Computed values

1. Y6Ir2O [P21/c]: r²SCAN n(Y 4d) per atom summed over filled states 1.9, centre of gravity of the occupied Y 4d states with respect to the Fermi energy -2.03 eV, n(Ir 5d) per atom summed over filled states 8.1, centre of gravity of the occupied Ir 5d states with respect to the Fermi energy -2.81 eV, n(O 2p) per atom summed over filled states 4.9, centre of gravity of the occupied O 2p states with respect to the Fermi energy -5.80 eV
2. lithium strontium lanthanum sulfide (LiSrLaS3) [Pnma, No. 62]: r²SCAN average volume per atom 22.9 Å3/atom
3. AlSiTe3 [P-31m, No. 162]: r2SCAN and r2SCAN+rVV10 static dielectric constant 13.3
4. chromium neptunium fluoride (CrNpF6) [R-3, No. 148]: r2SCAN+U hole effective mass in the ab plane 32 mₑ, m*_h,∥c 24 mₑ